Computed values

Ge3 La1 Ti1 [P6_3/mmc] was studied in r²SCAN with spin–orbit coupling (remark: The undoped crystal's own electrons and holes change the coefficient by 10 μV/K or more up to 10²¹ per cm³ at 300 K, up to 10²¹ at 600 K and up to 10²¹ at 900 K, and the second set's often at heavier doping and lower temperature too. Those values, of which some even have their sign reversed, hang on the overlap, and on giving electrons and holes the same relaxation time. HSE06 gives these bands no gap), where its undoped Seebeck coefficient (300 K) equals -6 μV/K, its undoped Seebeck coefficient (600 K) equals -11 μV/K and its undoped Seebeck coefficient (900 K) equals -14 μV/K.
As2 Ga2 Sr1 [P2/m] was studied in r²SCAN with spin–orbit coupling (remark: The undoped crystal's own electrons and holes change the coefficient by 10 μV/K or more up to 10¹⁹ per cm³ at 900 K, and the second set's often at heavier doping and lower temperature too. Those values hang on the gap, and on giving electrons and holes the same relaxation time. r2SCAN usually makes a gap too narrow. HSE06 gives these bands a gap of 0.83 eV), where its undoped Seebeck coefficient (third, 300 K) equals -564 μV/K, its undoped Seebeck coefficient (third, 600 K) equals -386 μV/K and its undoped Seebeck coefficient (third, 900 K) equals -345 μV/K.